Li3NpTe8Y3 (R-3m) by r2SCAN+rVV10 => absolute local spin moment on Np including SOC 3.12 μ_B
Be15Ge15In2N32 (P1) by PBEsol => shear elastic modulus 133 GPa, E 324 GPa
La6Mg23S (Fm-3m) by r²SCAN => principal EFG component V_zz at the La site 3.10 ×10²¹ V/m², EFG asymmetry (La) 0.00, unsigned quadrupole coupling constant (QCC) of La 15.4 MHz, highest La NQR frequency 3.30 MHz, principal EFG component V_zz at the S site 0.00 ×10²¹ V/m²
CaNd3Te4 (R-3m) by r²SCAN => D_calc 6.34 g cm⁻³, formation energy with respect to competing phases 8 meV per atom, DOS at the Fermi level 0.51 per eV per atom
Hf2Lu2O7 (C2/m) by MACE-MPA-0 (machine-learned potential) => G_Hill 38.87 GPa, VRH Young's modulus 105.4 GPa, ν_VRH 0.356, longitudinal sound speed in the polycrystalline material 4.713 km s⁻¹, isotropic aggregate V_S 2.230 km s⁻¹, elastic-constant Debye temperature T_D 297.6 K
Ba3Bi3Sc (Cmce) by r2SCAN+rVV10 => hole effective mass along the c axis 0.45 m0, effective mass of holes in the b direction 1.1 m0, m_h* along a 3.2 m0
Ag2F6Se (C2/m), free holes by r2SCAN + SOC => maximum S²σ/τ at room temperature 6.6 ×10¹⁰ W/(m K² s), maximum S²σ/τ at 600 K 18 ×10¹⁰ W/(m K² s), maximum S²σ/τ at 900 K 27 ×10¹⁰ W/(m K² s)
H2MnO10P2V (P-1) by r2SCAN+U => net magnetization 0.25 μB/atom
CrNi5 (Cmmm) by optB86b-vdW => density of electronic states g(E) within roughly 0.4 eV on either side of the Fermi level 1.503 states/eV per atom, spin polarization near the Fermi level 21.09 %, highest spin magnetic moment among all atomic sites 1.235 μ_B
Ca2O5U (P21/c) by r²SCAN => energy separation between the two highest valence bands 0.00 eV
GaMo4Te4Se4 (F-43m), neutral Te vacancy, Te-rich by r²SCAN => E_form 2.18 eV
CuTiV (P4/nmm) by r²SCAN (remark: The state that began with all its spins parallel has lost its moments, and lies 17 meV per spin above this order in r2SCAN, which is far less than parallel spins do in the model. So its spins don't follow the model, and none of these values can be relied on) => mean atomic spin moment of vanadium including its induced spin density 1.21 μ_B
F7KYb2 (Cmmm) by r²SCAN => hole effective mass along the c axis 7.1 m0, effective mass of holes in the b direction 36 m0, m_h* along a 40 m0
InO3Y (P63cm) by derived from HSE06, and from the study of doping limits (r2SCAN, against HSE06's band edges) => Fermi energy range ΔE_F between the two doping limits 3.50 eV
BaAcCrO4 (I4mm) by r2SCAN+U => conduction-band effective mass parallel to the ab plane 0.48 m0, m_e* along c 0.82 m0
AgBaSn3 (I4mm) by r²SCAN => real part of the relative permittivity at 633 nm -0.18, Im(ε) at 633 nm 21